Computed values

Crystal, Symmetry, Functional, Remark, Result
Pnnm RuSb2(110) on F-43m GaAs(110), -, r²SCAN+rVV10 with HSE06 band edges, -, Ev(RuSb2) - Ev(GaAs) -0.202 eV; Ec(RuSb2) - Ec(GaAs) -0.986 eV
intermetallic La5Ag3, "P6_3/mcm, No. 193", DFT (r2SCAN), -, distance between the nearest lanthanum and silver atoms 3.17 Å
bcc Mo (100) on a tetragonal Ba3SiO5 (001) substrate, -, r²SCAN+rVV10, this method failed a lab check: work of separation, work of separation per unit area 1.41 J/m^2
Ag4Zn4Ga, I4/mmm, DFT (r2SCAN), -, imaginary part of the dielectric constant due to interband transitions at 3 eV 7.0; imaginary part of the dielectric constant due to interband transitions at 5 eV 2.9
manganese platinum sulfide (MnPtS2), "R-3m, No. 166", DFT (PBEsol), -, average volume per atom 14.9 Å³/atom
amorphous Sn15Te85, -, r²SCAN+rVV10, a learned potential made the glass, dens. 5.96 g/cc
intermetallic Ti4CrRu3, "P4/mmm, No. 123", DFT (r2SCAN), -, 3d orbital population per Ti atom (occupied states) 2.8; DOS-weighted average of E − EF over occupied Ti 3d states -2.24 eV; 3d orbital population per Cr atom (occupied states) 5.1; DOS-weighted average of E − EF over occupied Cr 3d states -1.60 eV; 4d orbital population per Ru atom (occupied states) 7.4; DOS-weighted average of E − EF over occupied Ru 4d states -2.83 eV
Li4TaN3, Ibca, DFT (r2SCAN), -, Li RMS displacement per axis at 298 K 0.104 Å; Ta RMS displacement per axis at 298 K 0.058 Å; N RMS displacement per axis at 298 K 0.076 Å
Al5As4Sb, R3m, GFN1-xTB (tight binding), -, lowest optical phonon frequency at Γ (imaginary shown as negative) -25.92 1/cm
"cubic SrTiO3 (100) on a cubic ZrOS (100) substrate, coincidence cell 2", -, r²SCAN+rVV10, -, work of separation per unit area 2.30 J/m^2; minimum interfacial distance 1.92 Å; dipole potential step across the interface -0.398 eV
intermetallic Mg2IrGa3, "P6_3/mmc, No. 194", DFT (r2SCAN), -, elastic tensor component C11 161 GPa; elastic tensor component C12 80.5 GPa; elastic tensor component C13 69.3 GPa; elastic tensor component C33 233 GPa; elastic tensor component C44 51.1 GPa
nickel indium telluride (Ni3InTe2), "I4/mmm, No. 139", DFT (r2SCAN), -, elastic tensor component C11 117 GPa; elastic tensor component C12 55.4 GPa; elastic tensor component C13 56.1 GPa; elastic tensor component C33 198 GPa; elastic tensor component C44 37.2 GPa; elastic tensor component C66 32.1 GPa